orthorhombic CuMg14CoO16 [Pmmm, orthorhombic] was studied in r2SCAN+U, where its unit cell volume (32 atoms) equals 298.2 Å³. Within DFT-r2SCAN, tetragonal RuCu4Ag4 [I4/mmm, tetragonal] is found to have a unit cell volume of 260.3 Å³ and a number of atoms in the cell of 18. Within DFT-PBEsol, trigonal Hg5MgS3Se3 [P3m1, trigonal] is found to have a unit cell volume (12 atoms) of 321.0 Å³. orthorhombic CdHg3Te4 [Amm2, orthorhombic] was studied in DFT (LDA), where its unit cell volume equals 541.5 Å³ and its number of atoms in the cell equals 16. orthorhombic SrNiAuZn2 [Cmcm, orthorhombic] was studied in DFT-PBEsol, where its unit cell volume equals 377.8 Å³ and its number of atoms in the cell equals 20. CsTl2VO4 [Imm2] was studied in r2SCAN+rVV10, where its unit cell volume (16 atoms) equals 336.0 Å³ and its volume per atom equals 21.00 Å³. rock-salt ScP was studied in DFT-PBEsol, where its unit cell volume equals 144.7 Å³ and its number of formula units Z equals 4. Within DFT-r2SCAN, monoclinic Li2Sc2TiS6 [C2/m, monoclinic] is found to have a unit cell volume (22 atoms) of 415.6 Å³.